Computed values

When the hexagonal CuS(0001)/rhombohedral Bi$_2$Te$_2$Se(0001) interface is calculated with r2SCAN+rVV10, the shortest distance across is 2.71 Å and the interface dipole is -0.428 eV.

We ran r2SCAN+rVV10 on the WC-type MoP(0001)/rhombohedral Bi$_2$Te$_2$S(0001) interface and found that its shortest distance across is 2.66 Å.

We ran r2SCAN+rVV10 on the cubic RbCaF$_3$(110)/cuprite Cu$_2$O(110) interface and found that its shortest distance across is 1.84 Å.